Simulation summary

| compound | symmetry | functional | result |
|---|---|---|---|
| sulvanite copper niobium sulfide | - | r²SCAN | (Vxx − Vyy)/Vzz at the S site 0.00; unsigned quadrupole coupling constant (QCC) of S 7.05 MHz; highest S NQR frequency 3.53 MHz |
| La2IrBr | R-3m, No. 166 | r2SCAN+rVV10 | (Vxx − Vyy)/Vzz at the La site 0.00; EFG Vzz (Br) 2.06 ×10²¹ V/m²; (Vxx − Vyy)/Vzz at the Br site 0.00 |
| BaRhSi | P4/nmm | r2SCAN+rVV10 | (Vxx − Vyy)/Vzz at the Ba site 0.00; (Vxx − Vyy)/Vzz at the Rh site 0.00; (Vxx − Vyy)/Vzz at the Si site 0.00 |
| Ra2AcOsO6 | Fm-3m, No. 225 | r²SCAN | (Vxx − Vyy)/Vzz at the O site 0.04; unsigned quadrupole coupling constant (QCC) of O 2.50 MHz; highest O NQR frequency 0.751 MHz |